DFT results

formula & symmetry & method & remark & result \\
\hline
cubic tungsten & Im-3m, No. 229 & SCAN & - & unit-cell volume 31.34 Å³; number of atoms in the cell 2 \\
cubic selenium(IV) oxide & Fm-3m, No. 225 & BEEF-vdW & - & unit cell volume 134.3 Å³; number of atoms in the cell 12 \\
PdSiS & Pca21 & PET-MAD-S 1.6 (machine-learned potential) & - & unit cell volume (Z = 4) 199.0 Å³ \\
monoclinic Sn2PdNiHf2 & Pm, No. 6 & DFT-r2SCAN & - & cell volume (Z = 4) 477.8 Å³; volume per atom 19.91 Å³ \\
rhombohedral ordered SnTe0.5S1.5 & R-3m, No. 166 & r²SCAN+SOC & - & unit cell volume (hexagonal axes) 948.5 Å³; number of atoms in the cell 36 \\
Ca4Ta2O9 & P3c1 & DFT-r2SCAN & - & volume of the conventional unit cell (Z = 2) 393.9 Å³; volume per atom 13.13 Å³ \\
monoclinic IrFe2Mn3Si6 & C2/m, No. 12 & HSE12s & - & cell volume (24 atoms) 253.3 Å³ \\
orthorhombic SbGa2NAs2 & Imm2, No. 44 & DFT-PBEsol & - & cell volume 247.3 Å³; number of formula units Z 2; volume per atom 20.61 Å³ \\
monoclinic RuAsTe & P2_1/c, No. 14 & DFT-PBEsol & - & cell volume 233.5 Å³; number of atoms in the cell 12 \\
triclinic Ni3Fe4 & P-1, No. 2 & r²SCAN+rVV10 & - & unit cell volume (Z = 2) 156.7 Å³ \\
austenite (iron) & - & CHGNet 0.3.0 (machine-learned potential) & not the ground state & unit-cell volume 42.72 Å³; number of atoms in the cell 4 \\
tetragonal UThCl8 & I-4, No. 82 & r²SCAN+U & - & conventional cell volume 534.8 Å³; number of formula units Z 2 \\
tetragonal AuNb2 & I4/mcm, No. 140 & DFT-r2SCAN & - & unit cell volume 220.2 Å³; number of formula units Z 4 \\
orthorhombic MgLa2Ge3Si3 & Amm2, No. 38 & revPBE & - & unit cell volume (Z = 2) 412.0 Å³ \\
tetragonal chromium niobate & I4_1md, No. 109 & r²SCAN+U & - & unit cell volume 261.6 Å³; number of atoms in the cell 24 \\
orthorhombic Pd3H2 & Immm, No. 71 & DFT-r2SCAN & - & conventional cell volume (Z = 2) 99.20 Å³ \\
monoclinic Ta2LuLaO8 & C2, No. 5 & SevenNet-l3i5 (machine-learned potential) & - & cell volume (Z = 2) 312.9 Å³ \\
body-centered cubic molybdenum & - & rSCAN & - & unit cell volume (2 atoms) 31.21 Å³ \\
orthorhombic Ba5P3 & Cmcm, No. 63 & r²SCAN+rVV10 & - & unit-cell volume (Z = 4) 1502 Å³; volume per atom 46.95 Å³ \\
fcc copper & - & DFT-r2SCAN & - & cell volume V 45.95 Å³; number of atoms in the cell 4 \\
monoclinic ordered MgSe0.4Te0.6 & C2/m, No. 12 & DFT-PBE & - & cell volume 487.1 Å³; number of atoms in the cell 20 \\
tetragonal TiSiS & P4/nmm, No. 129 & DFT-r2SCAN & - & unit-cell volume 89.28 Å³; number of formula units Z 2 \\
CrPt4Zn & P4/mmm & SOGGA11 & not the ground state & conventional cell volume (Z = 1) 86.81 Å³ \\
Ag2Nb2O7 & R3m & DFT-r2SCAN & - & unit cell volume (hexagonal axes, 66 atoms) 846.1 Å³; volume per atom 12.82 Å³ \\
tetragonal CoCu2I4 & I-42m, No. 121 & DFT-PBEsol & - & unit cell volume 404.5 Å³; number of formula units Z 2 \\
monoclinic ordered ZnS0.25Se0.75 & Cc, No. 9 & Stillinger-Weber (force field) & - & cell volume 706.4 Å³; number of atoms in the cell 32 \\
rhombohedral Hg5Se2Te3 & R3m, No. 160 & Stillinger-Weber (force field) & - & cell volume V (hexagonal axes) 941.8 Å³; number of formula units Z 3 \\
triclinic Sn7Cs24Sb2Te23 & P1, No. 1 & HSEsol & - & unit cell volume (Z = 1) 2565 Å³; volume per atom 45.81 Å³ \\
orthorhombic NiTbGe & Pnma, No. 62 & DFT-r2SCAN & - & unit-cell volume 212.2 Å³; number of formula units Z 4 \\
rhombohedral LaRbO2 & R3m, No. 160 & PET-MAD-S 1.6 (machine-learned potential) & - & volume of the conventional unit cell (hexagonal axes) 237.6 Å³; number of formula units Z 3 \\
rhombohedral AlCo4Hf3 & R-3m, No. 166 & DFT-HSE06 & - & unit-cell volume (hexagonal axes, 24 atoms) 366.8 Å³; volume per atom 15.28 Å³ \\
MgPtO3 & R-3 & DFT-r2SCAN & - & unit cell volume (hexagonal axes) 322.8 Å³; number of formula units Z 6 \\